Simulation summary

| Formula | Symmetry | System | Theory | Remark | Result |
|---|---|---|---|---|---|
| hexagonal BN(0001)/FeF$_{2}$(110) stack | - | - | r2SCAN+rVV10 with HSE06 band edges | - | valence-band edge of BN above that of FeF$_{2}$ -0.67 eV; conduction-band edge of BN above that of FeF$_{2}$ 1.13 eV |
| Au$_{2}$Pt$_{2}$Ca$_{7}$ | No. 44 | - | r2SCAN | - | spectral reflectance R(λ) at 450 nm 47 %; spectral reflectance R(λ) at 550 nm 66 %; spectral reflectance R(λ) at 633 nm 70 %; spectral reflectance R(λ) at 650 nm 70 % |
| ScTaO4 | Pnc2 | Sc vacancy, in the growth that favours it most | r2SCAN with HSE06 band edges | further charges may be stable | formation energy at the VBM for charge state +2 3.31 eV; formation energy at the VBM for charge state +1 4.46 eV; formation energy at the VBM for charge state 0 5.53 eV; formation energy at the VBM for charge state -1 7.25 eV; formation energy at the VBM for charge state -3 10.46 eV |
| Ag2NiSnF8 | P2/m | - | r2SCAN+U | - | convex hull distance ΔE$_{hull}$ 80 meV per atom; ρ 5.05 g/cm3; formation energy per atom including spin-orbit coupling -2.054 eV atom⁻¹ |
| monoclinic terbium niobate | - | - | r2SCAN shifted to the HSE06 gap | 4f levels left out | lowest photon energy with direct absorption coefficient α$_{dir}$ ≥ 1 μm⁻¹ 5.38 eV; calculated absorption threshold measured from the band-gap energy 0.14 eV; lowest photon energy with direct absorption coefficient α$_{dir}$ ≥ 10 μm⁻¹ 5.69 eV; absorption coefficient at 589 nm from direct transitions 0.00 per μm; ideal solar cell efficiency η (thickness L = 0.5 μm, direct absorption) 0.0 % |
| Zn$_{2}$Rh$_{3}$V | No. 65 | - | r2SCAN | - | interband ε$_{2}$ at 3 eV 25; interband ε$_{2}$ at 5 eV 6.9 |
| SrMg2Bi2 | I4/mmm | - | MN15 | - | onset of the high-absorption region (α ≥ 10/μm) 2.226 eV; reflectance at 589 nm 39.59 %; refractive index at 589 nm 4.373; optical constant k at λ = 589 nm 0.293; refractive index at 193 nm 0.916; optical constant k at λ = 193 nm 2.279 |
| ZnCdO$_{2}$ | No. 115 | - | r2SCAN | - | lowest zone-center optical phonon frequency (negative if imaginary) 96.94 cm⁻¹; average lattice thermal conductivity at 300 K 17.29 W/mK; lattice thermal conductivity perpendicular to the c axis at 300 K 19.73 W/mK; directionally averaged lattice thermal conductivity at 300 K without isotope scattering 18.27 W/mK |